{"compound": "β-magnesium pyrophosphate", "method": "r2SCAN meta-GGA", "onset of strong absorption (10 per μm) [eV]": 8.340, "reflectance at 589 nm [%]": 5.654, "refractive index at 589 nm": 1.624, "extinction coefficient at 589 nm": 0.000, "refractive index at 193 nm": 1.787, "extinction coefficient at 193 nm": 0.000, "measured": "Mg2P2O7 (P21/c): refractive index = 1.6 (mean refractive index)"}
{"compound": "BaBi2HfO6", "space_group": "R3", "system": "lattice parameters set to SrBi2HfO6 values", "method": "r2SCAN meta-GGA", "onset of strong absorption (10 per μm) [eV]": 3.470, "reflectance at 589 nm [%]": 18.03, "refractive index at 589 nm": 2.476, "extinction coefficient at 589 nm": 0.000, "refractive index at 193 nm": 2.137, "extinction coefficient at 193 nm": 1.500}